Calculated properties

- LaAgAl2Si (Imm2): r2SCAN lanthanum electric field gradient (V_zz) 3.99 ×10²¹ V/m², η of the EFG at La 0.10, La quadrupolar coupling constant C_Q (absolute value) 19.9 MHz, La NQR frequency ν_NQR (highest line) 4.26 MHz, silver electric field gradient (V_zz) -4.68 ×10²¹ V/m², η of the EFG at Ag 0.20
- Y6GaSb2 (yttrium gallium antimonide) (P-62m): r2SCAN+rVV10 gallium electric field gradient (V_zz) -7.72 ×10²¹ V/m², η of the EFG at Ga 0.00, Ga quadrupolar coupling constant C_Q (absolute value) 31.9 MHz, Ga NQR frequency ν_NQR (highest line) 16.0 MHz, antimony electric field gradient (V_zz) 0.41 ×10²¹ V/m², η of the EFG at Sb 0.00
- Na4SiO4 (P-1): r2SCAN silicon electric field gradient (V_zz) -0.96 ×10²¹ V/m², η of the EFG at Si 0.46
- Ag8SeF6 (R-3): r2SCAN selenium electric field gradient (V_zz) 12.3 ×10²¹ V/m², η of the EFG at Se 0.00, fluorine electric field gradient (V_zz) 5.39 ×10²¹ V/m², η of the EFG at F 0.44
- LaPN2 (C2/c): r2SCAN nitrogen electric field gradient (V_zz) -3.37 ×10²¹ V/m², η of the EFG at N 1, N quadrupolar coupling constant C_Q (absolute value) 1.66 MHz, N NQR frequency ν_NQR (highest line) 1.66 MHz
- intermetallic Ca2Au5Zn12 (R-3m): r2SCAN calcium electric field gradient (V_zz) -0.25 ×10²¹ V/m², η of the EFG at Ca 0.00, Ca quadrupolar coupling constant C_Q (absolute value) 0.246 MHz, Ca NQR frequency ν_NQR (highest line) 0.053 MHz
- Sr2LaIrO6 (strontium lanthanum iridium oxide) (P21/c): r2SCAN strontium electric field gradient (V_zz) -4.71 ×10²¹ V/m², η of the EFG at Sr 0.19, Sr quadrupolar coupling constant C_Q (absolute value) 34.7 MHz, Sr NQR frequency ν_NQR (highest line) 5.77 MHz, lanthanum electric field gradient (V_zz) 2.67 ×10²¹ V/m², η of the EFG at La 0.48
- C14H13Cl2NO3 (P-1): r2SCAN+rVV10 nitrogen electric field gradient (V_zz) -10.4 ×10²¹ V/m², η of the EFG at N 0.94, N quadrupolar coupling constant C_Q (absolute value) 5.14 MHz, N NQR frequency ν_NQR (highest line) 5.07 MHz
- Sr4GaP4 (strontium gallium phosphide) (P42/nmc): r2SCAN+rVV10 strontium electric field gradient (V_zz) -2.76 ×10²¹ V/m², η of the EFG at Sr 0.44, Sr quadrupolar coupling constant C_Q (absolute value) 20.4 MHz, Sr NQR frequency ν_NQR (highest line) 3.34 MHz, gallium electric field gradient (V_zz) 0.92 ×10²¹ V/m², η of the EFG at Ga 0.00
- ordered TiFe2Ge0.25Si0.75 (R-3m): r2SCAN germanium electric field gradient (V_zz) 1.01 ×10²¹ V/m², η of the EFG at Ge 0.00, Ge quadrupolar coupling constant C_Q (absolute value) 4.81 MHz, Ge NQR frequency ν_NQR (highest line) 0.801 MHz
- Li2AgP4O12 (P-1): r2SCAN lithium electric field gradient (V_zz) 0.084 ×10²¹ V/m², η of the EFG at Li 0.69, Li quadrupolar coupling constant C_Q (absolute value) 0.081 MHz, Li NQR frequency ν_NQR (highest line) 0.044 MHz, silver electric field gradient (V_zz) 1.02 ×10²¹ V/m², η of the EFG at Ag 0.55
- RbCeZnS3 (rubidium cerium zinc sulfide) (Cmcm): r2SCAN+rVV10 rubidium electric field gradient (V_zz) -0.80 ×10²¹ V/m², η of the EFG at Rb 0.59, Rb quadrupolar coupling constant C_Q (absolute value) 2.59 MHz, Rb NQR frequency ν_NQR (highest line) 1.37 MHz, zinc electric field gradient (V_zz) -5.17 ×10²¹ V/m², η of the EFG at Zn 0.08